DFT results

compound; space group; system; functional; remark; result
YAlCl6; C2; +2% biaxial strain in the (001) plane, other dimensions held; vdW-DF-C09; -; calculated band-gap energy 4.31 eV
HfTi4Zn5; P4/mmm, tetragonal; -; DFT-r2SCAN; -; "EFG Vzz (Hf) 0.64 ×10²¹ V/m²; Hf-site field-gradient asymmetry parameter 0.06; Hf NQCC (absolute value) 52.2 MHz; highest ν_NQR(Hf) 11.2 MHz"
C4H10N8NiS2; C2/c, monoclinic; -; r²SCAN+rVV10; -; "electron effective mass along an axis tilted 5 degrees from [10−1] 2.4 m_0; electron effective mass along [010] 18 m_0; electron effective mass along an axis tilted 24 degrees from [101] 28 m_0"
HfCrZn4; F-43m, cubic; -; r²SCAN + spin-orbit coupling; -; magnetization due to electron spin 0.26 T
Hg0.0625Zn0.9375Se/MgS heterostructure grown on GaAs(110); -; -; HSE06 + spin-orbit coupling; -; "CBO (MgS − Hg0.0625Zn0.9375Se) 0.762 eV; VBO (Hg0.0625Zn0.9375Se − MgS) 1.693 eV; calculated Eg(Hg0.0625Zn0.9375Se) 2.078 eV; calculated Eg(MgS) 4.532 eV"
LiMg2RuH7; P63/mmc, hexagonal; hole transport; r²SCAN + spin-orbit coupling; The holes are so heavy that they may hop rather than move in bands, which the calculation assumes; "Seebeck coefficient α for a doping density of 1e+18/cm³ at 600 K 843 uV/K; Seebeck coefficient α for a doping density of 1e+19/cm³ at 600 K 644 uV/K; Seebeck coefficient α for a doping density of 1e+20/cm³ at 600 K 446 uV/K; Seebeck coefficient α for a doping density of 1e+21/cm³ at 600 K 250 uV/K"
BaNd2CoS5; I4/mcm, tetragonal; at 600 K; DFT-r2SCAN; -; "lattice thermal conductivity (kL) 0.87 W/mK; phonon thermal conductivity of the isotopically pure crystal 0.87 W/mK; phonon thermal conductivity κph in grains of size 100 nm 0.77 W/mK; lattice contribution to the thermal diffusivity 0.50 mm²/s; isochoric volumetric heat capacity 1.74 MJ/(m³ K); heat-capacity-weighted phonon–phonon linewidth in per cent of frequency 7.3"
(110)-oriented Gd4MgRh surface; F-43m, cubic; Mg-terminated, with Rh, 5 Gd and Gd6Mg2Rh2 beneath; DFT-r2SCAN; -; work function φ 3.29 eV